crystal; space group; method; remark; result
Pt5Ag3; C2/m; DFT-r2SCAN; -; volume of the unit cell (Z = 2) 254.4 Å³
Ti2PtAgAl2; P-6m2, hexagonal; PET-OMAD-S (machine-learned potential); -; "volume of the unit cell 92.66 Å³; number of atoms in the cell 6"
Sr2IrN2; I4/mmm; DFT-r2SCAN; -; "volume of the unit cell 190.9 Å³; number of atoms in the cell 10; volume per atom 19.09 Å³"
SrNi3Cu2Sb3; Cmcm, orthorhombic; DFT-r2SCAN; -; "volume of the unit cell 665.3 Å³; number of atoms in the cell 36"
SrSeO4; I41/a, tetragonal; DFT-r2SCAN; -; "volume of the unit cell 334.0 Å³; number of atoms in the cell 24"
Ca3AgAl8; R3m; DFT-r2SCAN; -; "volume of the unit cell (hexagonal axes) 737.6 Å³; number of formula units Z 3; volume per atom 20.49 Å³"
K2NaPuF6; P21/c, monoclinic; r²SCAN+U; -; "volume of the unit cell 345.2 Å³; number of atoms in the cell 20; volume per atom 17.26 Å³"
Sr6Ga2As2Se5; R-3m, rhombohedral; r²SCAN+rVV10; -; "volume of the unit cell (hexagonal axes) 1269 Å³; number of atoms in the cell 45"
K2S; Fm-3m, cubic; PET-MAD-S 1.6 (machine-learned potential); -; "volume of the unit cell (Z = 4) 403.0 Å³; volume per atom 33.59 Å³"
Ca2Pt3O8; R-3m, rhombohedral; DFT-r2SCAN; -; "volume of the unit cell (hexagonal axes) 515.2 Å³; number of formula units Z 3; volume per atom 13.21 Å³"
In3GaAlN5; R3m, rhombohedral; B3LYP; -; "volume of the unit cell (hexagonal axes) 419.9 Å³; number of formula units Z 3"
AgF; P63/mmc, hexagonal; r²SCAN+rVV10; -; "volume of the unit cell 55.04 Å³; number of formula units Z 2"
Zn11PdTe8Se4; P1, triclinic; r²SCAN+rVV10; -; "volume of the unit cell 622.6 Å³; number of formula units Z 1"
ZrS2Br2; P-1, triclinic; r²SCAN+rVV10; -; "volume of the unit cell (Z = 2) 263.0 Å³; volume per atom 26.30 Å³"
Heusler Rh2CuSn; Fm-3m; vdW-DF3-opt2; -; "volume of the unit cell 235.0 Å³; number of atoms in the cell 16"
Gd2OSeF2; P63/m, hexagonal; DFT-r2SCAN; -; "volume of the unit cell (Z = 6) 599.4 Å³; volume per atom 16.65 Å³"
BaEu4Mg; P4/mmm, tetragonal; PET-OMat-S (machine-learned potential); -; volume of the unit cell (6 atoms) 259.8 Å³
Ba2CdIn2O6; C2/m, monoclinic; DFT-HSE06; -; volume of the unit cell (Z = 2) 392.5 Å³
Mg3Ag2; I4/mmm, tetragonal; DFT-r2SCAN; -; "volume of the unit cell 188.3 Å³; number of atoms in the cell 10"
BaPo; Fm-3m, cubic; HSEsol; -; "volume of the unit cell 357.8 Å³; number of atoms in the cell 8; volume per atom 44.72 Å³"
Hf5C2Ge2Sn; R3m, rhombohedral; optB88-vdW; -; "volume of the unit cell (hexagonal axes) 626.3 Å³; number of formula units Z 3; volume per atom 20.88 Å³"
Fe3InAl2; P4/mmm, tetragonal; DFT (LDA); doubtful: it relaxed to a cell whose proportions differ from the given one's by over 8%; volume of the unit cell (Z = 1) 73.61 Å³
ordered LaTe0.5S0.5; R-3m, rhombohedral; DFT-PBEsol; -; volume of the unit cell (hexagonal axes, 12 atoms) 340.2 Å³
PdNiGaAl; P4mm, tetragonal; DFT (LDA); -; "volume of the unit cell 50.57 Å³; number of atoms in the cell 4"